DFT results

monoclinic BiLuO4 (space group P21/c)
functional: DFT (r2SCAN)
conduction-band Fröhlich electron–phonon coupling constant: 1.53
electron polaron stabilization energy: 66 meV
electron-polaron mass m_pol: 0.46 mₑ
α_h: 5.06
h⁺ polaron binding energy: 238 meV
effective LO phonon energy ħω_LO: 42 meV

CdHo2S4 spinel
functional: r2SCAN+rVV10 and r2SCAN
conduction-band Fröhlich electron–phonon coupling constant: 1.01
electron polaron stabilization energy: 37 meV
electron-polaron mass m_pol: 0.31 mₑ
α_h: 1.94
h⁺ polaron binding energy: 71 meV
polaron-renormalized hole effective mass: 1.6 mₑ

cubic IrPTe (space group P213)
functional: DFT (r2SCAN)
conduction-band Fröhlich electron–phonon coupling constant: 0.224
electron polaron stabilization energy: 7.5 meV
electron-polaron mass m_pol: 0.71 mₑ
α_h: 0.169
h⁺ polaron binding energy: 5.7 meV
polaron-renormalized hole effective mass: 0.38 mₑ

monoclinic AlLiNa2F6 (space group P21/c)
functional: DFT (r2SCAN)
conduction-band Fröhlich electron–phonon coupling constant: 4.59
electron polaron stabilization energy: 287 meV
electron-polaron mass m_pol: 1.9 mₑ
effective LO phonon energy ħω_LO: 58 meV

triclinic SnPF7 (space group P1)
functional: r2SCAN+rVV10 and r2SCAN
conduction-band Fröhlich electron–phonon coupling constant: 8.59
α_h: 15.9
effective LO phonon energy ħω_LO: 35 meV

orthorhombic SiSeS (space group Ima2)
functional: r2SCAN+rVV10 and r2SCAN
conduction-band Fröhlich electron–phonon coupling constant: 0.752
electron polaron stabilization energy: 46 meV
α_h: 0.860
h⁺ polaron binding energy: 52 meV

La3Cu3Bi4 (space group I-43d)
functional: r2SCAN+rVV10 and r2SCAN
conduction-band Fröhlich electron–phonon coupling constant: 0.105
electron polaron stabilization energy: 1.6 meV
electron-polaron mass m_pol: 0.27 mₑ
α_h: 0.172
h⁺ polaron binding energy: 2.6 meV
polaron-renormalized hole effective mass: 0.82 mₑ

monoclinic NH4NaPO3F·H2O (space group Pc)
functional: r2SCAN+rVV10 and r2SCAN
conduction-band Fröhlich electron–phonon coupling constant: 3.23
electron polaron stabilization energy: 192 meV
electron-polaron mass m_pol: 1.0 mₑ
effective LO phonon energy ħω_LO: 57 meV